| formula | space group | theory | remark | result |
|---|---|---|---|---|
| GaB4P5 | R3m | r²SCAN | - | conventional cell volume (hexagonal axes, 30 atoms) 395.8 Å³ |
| Zn₂AsI | No. 122 | r²SCAN | - | unit cell volume (Z = 4) 436.8 Å³ |
| TiAg₂Al | No. 225 | vdW-DF2 | - | volume of the conventional unit cell 287.8 Å³; number of formula units Z 4; volume per atom 17.99 Å³ |
| hexagonal Mg₂Ni | No. 180 | EAM (force field) | doubtful: it relaxed to a cell whose proportions differ from the given one's by over 8% | unit cell volume (18 atoms) 345.5 Å³ |
| ordered Ge₀.₄Si₀.₆ | No. 160 | r²SCAN | - | unit cell volume (hexagonal axes, 30 atoms) 632.2 Å³ |
| BePd2 | I4/mmm | LAK | - | unit cell volume 79.22 Å³; number of atoms in the cell 6 |
| Hg₃Zn₃Se₄Te₂ | No. 8 | r²SCAN | - | conventional cell volume (24 atoms) 672.3 Å³; volume per atom 28.01 Å³ |
| Bi₂Te₂Se | No. 166 | GFN1-xTB (tight binding) | - | unit-cell volume (hexagonal axes, 15 atoms) 426.7 Å³; volume per atom 28.45 Å³ |
| Na₂LiAsSe₄ | No. 82 | LDA | - | conventional cell volume 388.5 Å³; number of formula units Z 2 |
| TlAgCa2Cl6 | R3 | r2SCAN+rVV10 | - | unit-cell volume (hexagonal axes, Z = 3) 820.2 Å³ |
| BaHgSe2 | Amm2 | r²SCAN | - | conventional cell volume 510.0 Å³; number of formula units Z 4; volume per atom 31.87 Å³ |
| NiAs-type VS | P63/mmc | SCAN | - | conventional cell volume 52.61 Å³; number of formula units Z 2 |
| NaLaTiO₄ | No. 107 | SevenNet-l3i5 (machine-learned potential) | - | cell volume 184.2 Å³; number of atoms in the cell 14 |
| Sm4GaSbS9 | Aea2 | PBEsol | - | conventional cell volume (Z = 8) 2650 Å³; volume per atom 22.08 Å³ |
| NbPtPd₄ | No. 10 | rev-vdW-DF2 | - | unit cell volume (Z = 1) 92.48 Å³; volume per atom 15.41 Å³ |
| Cs₂MgPbP₂ | No. 115 | r²SCAN | - | unit cell volume 197.0 Å³; number of atoms in the cell 6 |